Computed values

DFT-r2SCAN gives orthorhombic Cu6AlSi in Pmm2 a formation energy per atom of -0.1 eV/atom.
DFT (LDA) gives monoclinic Au2HgSiS3Se in Cm a formation energy per atom of -0.3 eV/atom.